## Cr8N (P42/mnm)
r²SCAN + SOC results
MCA constant: 0.13 MJ/m³
MCA energy: 0.011 meV per magnetic atom

## RuCr4Nb5 (P4/mmm)
r²SCAN + SOC results
MCA constant: -0.086 MJ/m³
MCA energy: -0.020 meV per magnetic atom
spin magnetization: 0.16 T

## PtFe2MnN (P4/mmm)
r²SCAN + SOC results
MCA constant: -7.73 MJ/m³
MCA energy: -0.95 meV per magnetic atom
spin magnetization: 1.91 T

## TiFe2Pt8 (C2/m)
r²SCAN + SOC results
MCA constant: 1.71 MJ/m³
MCA energy: 0.87 meV per magnetic atom
anisotropy field B_a: 7.7 T
magnetic hardness parameter κ: 2.62
BH_max limit: 62 kJ/m³
spin magnetization: 0.56 T

## Rh9CrSc2 (P4/mmm)
r²SCAN + SOC results
MCA constant: -0.21 MJ/m³
MCA energy: -0.22 meV per magnetic atom

## CrScMgS4 (Imma)
r²SCAN + SOC results
MCA constant: 0.015 MJ/m³
MCA energy: 0.013 meV per magnetic atom

## IrCrHf2 (P4/mmm)
r²SCAN + SOC results
MCA constant: 0.50 MJ/m³
MCA energy: 0.21 meV per magnetic atom
spin magnetization: 0.18 T

## GaCrRh2 (P4/mmm)
r²SCAN + SOC results
MCA constant: -0.91 MJ/m³
MCA energy: -0.31 meV per magnetic atom

## Ga2Ir2NiFeTi2 (P-4m2)
r²SCAN + SOC results
MCA constant: 1.47 MJ/m³

## Pt2PdNi6Ca3 (R-3m)
r²SCAN + SOC results
MCA constant: 0.98 MJ/m³
MCA energy: 0.19 meV per magnetic atom
spin magnetization: 0.19 T

## ZnCo8Nb3 (R3m)
r²SCAN + SOC results
MCA constant: -0.054 MJ/m³
MCA energy: -0.0064 meV per magnetic atom
spin magnetization: 0.95 T

## Pt5PdFe4 (P4/mmm)
r²SCAN + SOC results
MCA constant: 6.24 MJ/m³
MCA energy: 1.4 meV per magnetic atom

## MnBaAsF (P4/nmm)
r²SCAN + SOC results
MCA constant: 0.38 MJ/m³
MCA energy: 0.20 meV per magnetic atom

## InMnF6 (P-1)
r²SCAN + SOC results
MCA constant: 1.14 MJ/m³
MCA energy: 0.77 meV per magnetic atom
anisotropy field B_a: 6.6 T
magnetic hardness parameter κ: 2.76
BH_max limit: 37 kJ/m³
spin magnetization: 0.43 T

## Ga3Fe2 (P-3m1)
r²SCAN + SOC results
MCA constant: 1.11 MJ/m³

## Mo2Fe3Si (P63/mmc)
r²SCAN + SOC results
MCA constant: -2.86 MJ/m³
MCA energy: -0.45 meV per magnetic atom
spin magnetization: 1.13 T

## MnGe2F6 (C2/c)
r²SCAN + SOC results
MCA constant: 0.056 MJ/m³
MCA energy: 0.049 meV per magnetic atom

## CrLa2O2Se2 (P-1)
r²SCAN + SOC results
MCA constant: 0.20 MJ/m³
MCA energy: 0.17 meV per magnetic atom

## RuCoCr2 (Immm)
r²SCAN + SOC results
MCA constant: 1.21 MJ/m³
MCA energy: 0.13 meV per magnetic atom

## Y3Mg2CrS8 (R-3m)
r²SCAN + SOC results
MCA constant: 0.0096 MJ/m³
MCA energy: 0.019 meV per magnetic atom

## sidorenkite (Na3MnCO7P)
r²SCAN + SOC results
MCA constant: 0.013 MJ/m³
MCA energy: 0.013 meV per magnetic atom

## Fe5MoTa6 (Cmmm)
r²SCAN + SOC results
MCA constant: 7.39 MJ/m³
MCA energy: 1.6 meV per magnetic atom

## Cr2FeBiO8 (C2/m)
r²SCAN + SOC results
MCA constant: 0.15 MJ/m³
MCA energy: 0.041 meV per magnetic atom
spin magnetization: 0.09 T

## MnRh4Ga5 (P4/mmm)
r²SCAN + SOC results
MCA constant: 0.77 MJ/m³
MCA energy: 0.65 meV per magnetic atom
anisotropy field B_a: 8.0 T
magnetic hardness parameter κ: 4.08
BH_max limit: 12 kJ/m³
spin magnetization: 0.24 T